Calculated properties

HSE gives CaLa₂GeO₆ [R3̄, No. 148] a cell volume (hexagonal axes) of 393.3 Å³ and a number of formula units Z of 3.
PBE+U gives intermetallic TmEu₂Ir₃Ga₈ [Immm, No. 71] a cell volume (28 atoms) of 534.5 Å³.
MACE-MPA-0 (machine-learned potential) gives Mg3BN3 [P4/mmm] a cell volume (7 atoms) of 76.30 Å³ and a volume per atom of 10.90 Å³.
GGA-PBEsol gives intermetallic Y₃PdIn₂ [P3̄m1, No. 164] a cell volume of 144.6 Å³ and a number of formula units Z of 1.
GGA-PBEsol predicts that Ca₄AuO₅ (calcium gold oxide) [I4/m, No. 87] has a cell volume of 267.9 Å³, a number of atoms in the cell of 20 and a volume per atom of 13.39 Å³.
r²SCAN gives NaMg₃₁Ge₁₆ (sodium magnesium germanide) [I4̄3m, No. 217] a cell volume (Z = 2) of 2079 Å³.
GGA-PBEsol predicts that Cs₃Bi₂I₆Cl₃ [P3̄m1, No. 164] has a cell volume of 576.9 Å³ and a number of atoms in the cell of 14.
GGA-PBEsol predicts that MgAuGa4 [I4/mcm] has a cell volume of 436.8 Å³ and a number of formula units Z of 4.
LAK gives rock salt ZrN [Fm3̄m, No. 225] a cell volume (8 atoms) of 99.15 Å³.
r²SCAN predicts that Cs4NaHf3H2F19 [P21/m] has a cell volume of 980.2 Å³ and a number of formula units Z of 2.
GGA-PBEsol gives VNiGe (vanadium nickel germanide) [Pnma, No. 62] a cell volume of 151.3 Å³ and a number of atoms in the cell of 12.
MS2 predicts that HfZr₂SiO₈ [C2/m, No. 12] has a cell volume (Z = 2) of 272.2 Å³ and a volume per atom of 11.34 Å³.
r²SCAN predicts that intermetallic Ca₂ZnGa [P2₁/m, No. 11] has a cell volume (8 atoms) of 207.1 Å³.
r²SCAN predicts that Lu₁₁Y₁₂ZrO₂₆(O₂)₁₁ [P1, No. 1] has a cell volume of 898.6 Å³, a number of formula units Z of 1 and a volume per atom of 12.48 Å³.
r²SCAN+rVV10 predicts that KYMgBr₆ (potassium yttrium magnesium bromide) [P3̄1c, No. 163] has a cell volume (18 atoms) of 598.3 Å³.
r²SCAN+rVV10 predicts that RhZrTe₄ (rhodium zirconium telluride) [P3̄m1, No. 164] has a cell volume of 1312 Å³ and a number of atoms in the cell of 48.
r²SCAN gives Ca₃InH (calcium indium hydride) [Pm3̄m, No. 221] a cell volume of 123.5 Å³, a number of formula units Z of 1 and a volume per atom of 24.69 Å³.
PET-OMat-S (machine-learned potential) gives intermetallic CuRh₂ [I4/mmm, No. 139] a cell volume (6 atoms) of 80.77 Å³.
HISS gives Ti6IrSb [Pm-3] a cell volume (Z = 1) of 130.7 Å³.
PET-OMat-S (machine-learned potential) predicts that MnTiF₆ (manganese titanium fluoride) [R3̄, No. 148] has a cell volume (hexagonal axes, 24 atoms) of 377.7 Å³.
r²SCAN predicts that SrCaBe₄N₄ (strontium calcium beryllium nitride) [P3̄m1, No. 164] has a cell volume of 96.40 Å³ and a number of formula units Z of 1.
PBEsol, at 300 K with vibrations, on the crystal relaxed again in that predicts that fcc Ca [Fm-3m] has a cell volume (4 atoms) of 165.5 Å³.
PET-OMAD-S (machine-learned potential) predicts that Sc₆RuTe₂ (scandium ruthenium telluride) [P6̄2m, No. 189] has a cell volume (Z = 1) of 191.2 Å³ and a volume per atom of 21.24 Å³.
GGA-PBEsol predicts that SnGe [Pmma] has a cell volume of 114.1 Å³ and a number of atoms in the cell of 4.
PBE+D3(BJ) predicts that 3R-NbS₂ has a cell volume (hexagonal axes) of 166.3 Å³ and a number of atoms in the cell of 9.
GGA-PBEsol gives Ga₃AsSb₂ [Imm2, No. 44] a cell volume of 319.7 Å³, a number of atoms in the cell of 12 and a volume per atom of 26.64 Å³.
r²SCAN predicts that intermetallic La₂Pt₂Al [C2/c, No. 15] has a cell volume (20 atoms) of 461.2 Å³.
r²SCAN gives CeVSe₃ (cerium vanadium selenide) [Cmcm, No. 63] a cell volume of 456.6 Å³, a number of formula units Z of 4 and a volume per atom of 22.83 Å³.
r²SCAN predicts that intermetallic LiLa₂Rh₂ [Immm, No. 71] has a cell volume (Z = 2) of 217.3 Å³.
r²SCAN gives β-AgI a cell volume (Z = 2) of 142.3 Å³.
GGA-PBEsol gives TiRh [P4/mmm] a cell volume (Z = 1) of 29.02 Å³.
HSE gives AlGaNP [P1, No. 1] a cell volume (Z = 3) of 183.0 Å³ and a volume per atom of 15.25 Å³.